crystal & symmetry & theory & result \\
\hline
Sc$_2$PbHfO$_6$ & R3, No. 146 & vdW-DF3-opt1 & unit cell volume (hexagonal axes, 30 atoms) 386.8 Å³ \\
R-niobia & - & vdW-DF3-opt1 & unit cell volume (Z = 2) 195.7 Å³ \\
YOBr (yttrium oxide bromide) & P4/nmm, No. 129 & GAM & unit cell volume 134.8 Å³; number of formula units Z 2 \\
CaPdSi$_2$Ge & I4mm, No. 107 & HSE06 & unit cell volume (Z = 2) 183.4 Å³; volume per atom 18.34 Å³ \\
V$_4$RhAu$_3$ & I4/mmm, No. 139 & SevenNet-0 (machine-learned potential) & unit cell volume (16 atoms) 243.4 Å³ \\
zabuyelite (dilithium carbonate) & C2/c, No. 15 & RPBE & unit cell volume (24 atoms) 258.0 Å³ \\
AcNiF$_6$ & C2/m, No. 12 & r2SCAN+U & unit cell volume (16 atoms) 201.4 Å³ \\
B19 AuCd & Pmma & PBEsol & unit cell volume (Z = 2) 72.97 Å³ \\